Calculated properties

Formula; Space group; Theory; Remark; Result
rhombohedral ZrSe₂; R3̄m; r2SCAN+D3(BJ); -; volume of the unit cell (hexagonal axes, Z = 6) 465.6 Å³
tetragonal Cu₄Ni; I4/m; PBEsol; -; "volume of the unit cell 110.8 Å³; number of formula units Z 2"
zinc-blende TaN; -; PBEsol; -; "volume of the unit cell 104.8 Å³; number of atoms in the cell 8; volume per atom 13.09 Å³"
monoclinic Li₂In₂SiS₆; Cc; PBEsol; -; "volume of the unit cell 952.2 Å³; number of atoms in the cell 44; volume per atom 21.64 Å³"
orthorhombic TiNbGe₄; F222; MACE-MPA-0 (machine-learned potential); -; "volume of the unit cell 389.9 Å³; number of atoms in the cell 24"
tetragonal CdInGaGeN₄; I4̄; HSEsol; -; "volume of the unit cell 205.7 Å³; number of atoms in the cell 16"
tetragonal Sc₂TiRuAl₂; I4mm; SevenNet-0 (machine-learned potential); doubtful: it relaxed to a cell whose proportions differ from the given one's by over 8%; volume of the unit cell (24 atoms) 424.7 Å³
Tl3GaSb4; Cm; r2SCAN+rVV10; -; "volume of the unit cell (Z = 2) 501.1 Å³; volume per atom 31.32 Å³"
LiRh6In5; Immm; r²SCAN; -; volume of the unit cell (24 atoms) 383.0 Å³
trigonal Zr₂PS₂; P3̄m1; rev-vdW-DF2; -; volume of the unit cell (5 atoms) 105.3 Å³
O3-NaScO₂; -; TPSS; -; "volume of the unit cell (hexagonal axes) 143.1 Å³; number of formula units Z 3"
rhombohedral Ti₃VTe₈; R3̄m; r2SCAN+rVV10; -; "volume of the unit cell (hexagonal axes, 36 atoms) 1004 Å³; volume per atom 27.89 Å³"